Simulation summary

PBE+U+D3(BJ) predicts that NaCu3OS (space group R3m) has a volume of the conventional unit cell (hexagonal axes, Z = 3) of 324.9 Å³ and a volume per atom of 18.05 Å³.
HISS predicts that MgZnSn2Sb4 (space group #82) has a volume of the conventional unit cell of 1565 Å³ and a number of formula units Z of 6.